Within r²SCAN, tetragonal SnRh₆W (P4/mmm) is found to have a DOS at EF with SOC of 0.56 per eV per atom. tetragonal MnZrGe (P4/nmm) was studied in r²SCAN, where its interband contribution to ε2 at 0.5 eV equals 22, its interband contribution to ε2 at 0.75 eV equals 22, its interband contribution to ε2 at 1 eV equals 26, its interband contribution to ε2 at 1.25 eV equals 25, its interband contribution to ε2 at 1.5 eV equals 25 and its interband contribution to ε2 at 2 eV equals 18. Within AM05, a neutral Sr-on-Mg antisite defect (Sr_Mg) (site 1 of 3) in tetragonal Al₂Mg₆Sr (P4/mmm) (72-atom cell) is found to have a N(E) within ~0.4 eV of EF of 0.454 states/eV per atom. trigonal GeO₂(01-11) on top of bixbyite Ho₂O₃(100), coincidence cell 2 was studied in r2SCAN+rVV10, where its shortest interfacial contact distance equals 1.68 Å. Within r2SCAN+rVV10, amorphous Ge34Se43Te23 (remark: a learned potential made the glass) is found to have a harmonic specific heat at 500 K of 0.278 J g⁻¹ K⁻¹ and a harmonic specific heat at 600 K of 0.280 J g⁻¹ K⁻¹. amorphous Fe73Cr16B11 was studied in r²SCAN (remark: a learned potential made the glass), where its ρ equals 7.27 g/cm^3. Within r2SCAN+rVV10 with HSE06 band edges, I-site Se (Se_I) in SiS2-type beryllium iodide is found to have a N_unpaired (q = +1) of 0.00, a N_unpaired (q = 0) of 1 and a N_unpaired (q = -1) of 0.00. triclinic C₁₀H₁₄B₂CdCl₄N₂O₄ (P-1) was studied in r2SCAN+rVV10, where its number of 2p electrons per nitrogen atom in filled states equals 3.5, its occupied N 2p band centre relative to the VBM equals -6.94 eV, its number of 1s electrons per hydrogen atom in filled states equals 0.6, its occupied H 1s band centre relative to the VBM equals -6.43 eV, its number of 4d electrons per cadmium atom in filled states equals 10 and its occupied Cd 4d band centre relative to the VBM equals -6.27 eV. Within r²SCAN, Hf2FePt (P4/mmm) is found to have a Hf atomic magnetic moment μ(Hf) of -0.20 μ_B, a Fe atomic magnetic moment μ(Fe) of 1.80 μ_B and a Pt atomic magnetic moment μ(Pt) of 0.06 μ_B. Within r²SCAN, monoclinic AmAg₅Ra₂S₆ (C2/m) is found to have a product of resistivity and electron mean free path along the least favourable axis of 575 ×10⁻¹⁶ Ω m² and a current spin polarisation P of 100 %. Within r2SCAN+U, tetragonal Ni₂ZnK₃F₉ (P4/mmm) is found to have an average Bader charge of K of 0.90 e, an average Bader charge of Zn of 1.52 e, an average Bader charge of Ni of 1.49 e and an average Bader charge of F of -0.80 e. Within r2SCAN+SOC, CrB6H16 (P-1) is found to have a magnetocrystalline anisotropy energy per unit volume of 0.33 MJ/m³, a MCA energy of 0.38 meV per magnetic atom, a magnetocrystalline anisotropy field μ₀H_A of 3.3 T, a hardness parameter κ of 2.55, an upper bound on (BH)_max of 13 kJ/m³ and a total spin magnetisation (μ₀M_spin) of 0.25 T. tetragonal Rh₄BaGe₆ (I-42m) was studied in r²SCAN, where its bare conduction-electron plasma energy Ep equals 2.65 eV, its lowest principal unscreened plasma frequency equals 1.13 eV, its lowest bulk plasmon energy equals 16.64 eV, its solar absorptance of an opaque sample equals 50 %, its T_lum (film thickness 10 nm) equals 18 % and its spectral width of the indefinite-permittivity range equals 0.00 eV. Within r2SCAN+rVV10, monoclinic SnIn₂Na₂Se₆ (C2/m) is found to have a magnitude of CQ(In) of 31.5 MHz, a highest NQR transition frequency for In of 5.26 MHz, a Vzz at the Sn nucleus of -5.07 ×10²¹ V/m² and an asymmetry parameter η of the Sn EFG tensor of 0.03. Within r2SCAN+U, the (110) surface of ZnVP2O7 (P21/c) (ending in O over O and ZnVO5) is found to have a sphere-integrated magnetic moment of the topmost vanadium atoms of 2.25 μ_B. orthorhombic PZT 40/60 (Pb₅Zr₂Ti₃O₁₅) (Pmm2) was studied in r²SCAN, where its r2SCAN electronic dielectric constant equals 5.79.